[r²SCAN shifted to the HSE06 gap] GdO2Sc (R-3m): refractive index in the long-wavelength limit = 3.41, high-frequency relative permittivity = 11.6, refractive index at 589 nm = 2.04, birefringence Δn at long wavelengths = 1.083, double refraction for 589 nm light = 0.895, direct absorption onset at α = 1 μm⁻¹ = 0.84 eV
[r²SCAN+U] AlO6ScV2 (P1): modulus of rigidity = 96.2 GPa, elastic modulus = 252 GPa, Poisson ratio = 0.31, crystal density = 4.42 g/cc, hydrostatic bulk modulus = 218 GPa, Ranganathan–Ostoja-Starzewski anisotropy index = 0.13
[DFT-HSE06] Cl6PdSr (R-3m): calculated energy band gap = 1.75 eV
[DFT-r2SCAN] PdSi64 (R-3m): pressure derivative of the band gap = -15.0 meV/GPa, calculated band gap volume deformation potential = 1.46 eV, hydrostatic bulk modulus = 97.0 GPa
[r²SCAN+rVV10] PRhSr2 (R3m): vertical distance between the top and bottom atoms of a layer = 3.79 Å, relaxation strain of the exfoliated layer = 1.7 %, interlayer d-spacing of the bulk = 8.09 Å, shortest interlayer contact = 4.72 Å
[DFT-PBEsol] CKN (Pmmn) (remark: in the model cell's axes, which needn't be the real crystal's): elastic modulus C11 = 27.4 GPa, elastic modulus C12 = 4.0 GPa, elastic modulus C13 = 19.1 GPa, elastic modulus C33 = 39.9 GPa, elastic modulus C44 = 1.9 GPa, elastic modulus C66 = 4.4 GPa
[DFT-r2SCAN] O7Pd2Tl2 (Fd-3m): mean Bader atomic volume of thallium = 15.1 Å³, mean Bader atomic volume of palladium = 11.1 Å³, mean Bader atomic volume of oxygen = 11.1 Å³
[r²SCAN + spin-orbit coupling] Ba2ClCuO2 (R-3m), positive charge carriers (holes) (remark: The holes are so heavy that they may hop rather than move in bands, which the calculation assumes): maximum power factor per unit relaxation time (PF/τ) at 300 K = 11 ×10¹⁰ W/(m K² s), maximum power factor per unit relaxation time (PF/τ) at 600 K = 12 ×10¹⁰ W/(m K² s), maximum power factor per unit relaxation time (PF/τ) at 900 K = 11 ×10¹⁰ W/(m K² s)
[DFT-r2SCAN] As2O7Pd2 (C2/m): energy above the ground-state hull = 105 meV atom⁻¹, atomization energy per atom = 3.97 eV per atom, crystal density = 5.06 g/cc
[r²SCANh] As4BeSi2Zn (I-4): volume per atom = 20.1 Å3/atom
[r²SCAN+rVV10] GeMnSe4Tl2 (I-42m): average QTAIM charge of Tl = 0.57 e, average QTAIM charge of Mn = 1.12 e, average QTAIM charge of Ge = 1.01 e, average QTAIM charge of Se = -0.81 e
[DFT-r2SCAN] Ti8FeZn3 (P4/mmm): ε1 at 633 nm = -0.59, ε″(633 nm) = 31